Calculations on Sr2PtCu3Ge4 [P-4m2, No. 115] with r²SCAN yield an elastic constant (C11) of 131 GPa, an elastic constant (C12) of 39.8 GPa, an elastic constant (C13) of 71.6 GPa, an elastic constant (C33) of 130 GPa, an elastic constant (C44) of 39.9 GPa and an elastic constant (C66) of 28.6 GPa.
Calculations on Ba2PtAu3Sn4 [P-4m2, No. 115] with r²SCAN yield a permittivity at 633 nm (ε1) of -6.4 and a permittivity at 633 nm (ε2) of 16.
Calculations on BaLaCuSe3 [Pnma, No. 62] with r2SCAN+rVV10 shifted to the HSE06 gap yield a calculated onset above band gap of 0.28 eV, an onset of direct absorption at 10 per μm of 2.95 eV, a direct absorption at 589 nm of 1.8 per μm and an efficiency of an ideal solar cell 0.5 μm thick by direct absorption of 20.3 %.
With r²SCAN, we obtain for HfZnGa5P7 [C222, No. 21] a volume of 21.0 Å³ per atom.
Calculations on Hf5Si3 [P63/mcm] with r²SCAN yield a reflectance (450 nm) of 50 %, a reflectance (550 nm) of 53 %, a reflectance (633 nm) of 53 % and a reflectance (650 nm) of 52 %.
Calculations on Ba2V3O9 [P2_1, No. 4] (+1.5% [001] uniaxial strain) with r²SCAN yield a lowest optical phonon at the zone centre (negative if imaginary) of 48.45 cm⁻¹.
With r2SCAN+rVV10 with HSE06 band edges, we obtain for a SrTa4O11(10-12) (P6_322)/calcium stannate (01-12) (R-3) junction a valence offset (film less substrate) of 0.289 eV and a conduction offset (film less substrate) of 0.398 eV.
With r²SCAN, we obtain for the 189Os nuclear gamma resonance (NGR) spectrum of Sr2OsO5 [Pnma, No. 62] an isomer shift against a source of ¹⁸⁹Ir (Os) of -1.07 mm/s.
With r²SCAN, we obtain for a (100)-oriented surface of YBi(PO4)2 [I-4m2, No. 119] a surface energy of 0.59 J/m².
With r2SCAN with HSE06 band edges, we obtain for a V_Si center in β-Lu2Si2O7 a zero phonon line (electron capture at charge -1) of 3.48 eV, a relaxation energy (electron capture at charge -1) of 1.62 eV, a mean phonon energy (electron capture at charge -1) of 87 meV, a classical barrier to nonradiative capture (electron capture at charge -1) of 0.53 eV, an emission peak if radiative (electron capture at charge -1) of 1.86 eV and an emission width at 300 K (electron capture at charge -1) of 0.91 eV.
With optB88-vdW, we obtain for InScO3 [Imma, No. 74] a lowest optical phonon at the zone centre (negative if imaginary) of -37.56 cm⁻¹.
With HSE06, we obtain for interstitial Cr in ceria (CeO2) [Fm-3m] a transition level above valence band (+5/+4) of 0.45 eV, a transition level below conduction band (+5/+4) of 3.07 eV, a transition level above valence band (+4/+3) of 1.49 eV, a transition level below conduction band (+4/+3) of 2.02 eV, a transition level above valence band (+3/+2) of 2.96 eV and a transition level below conduction band (+3/+2) of 0.55 eV.
With r2SCAN+U, we obtain for a neutral V_O center in MgMnB2O5 [P-1, No. 2] a change of the net moment by a vacancy of 0.00 μB.
Calculations on a Li_i center in α-PbO2-type GeO2 (under the most favorable growth conditions for the defect) with r2SCAN with HSE06 band edges yield a formation energy with Fermi level at valence band top (charge 0) of 2.21 eV.
With GGA-PBEsol, we obtain for MnFe2Ga [Fm-3m, No. 225] (keeping the MnFe2Si lattice) a net magnetic moment of 0.51 μB per atom.
With r²SCAN, we obtain for Sc2PdSi3 [Fmmm, No. 69] a states at the Fermi level of 0.45 per eV per atom.